rhombohedral LuSc3AlN5 (R3m) / DFT (PBE) / unit cell volume (hexagonal axes, Z = 3): 339.1 Å³
WZ aluminum arsenide / CHGNet 0.3.0 (machine-learned potential) / unit-cell volume: 94.29 Å³ / number of atoms in the cell: 4
NiAs-type molybdenum mononitride / DFT (LDA) / unit-cell volume (4 atoms): 38.62 Å³ / volume per atom: 9.656 Å³
Pd4Cu (I4/mmm) / r²SCAN+D3(BJ) / unit cell volume: 140.0 Å³ / number of atoms in the cell: 10
tetragonal AgZn2AlS4 (I-42m) / PET-MAD-S 1.6 (machine-learned potential) / unit cell volume: 326.5 Å³ / number of atoms in the cell: 16
trigonal V3Re7 (P3m1) / DFT (r2SCAN) / volume of the unit cell (10 atoms): 144.6 Å³
orthorhombic NaCoNp2O8 (Cmmm) / DFT (r2SCAN) / volume of the unit cell (24 atoms): 304.6 Å³
hexagonal SrAlGa4 (P6/mmm) / HISS / cell volume V (6 atoms): 123.8 Å³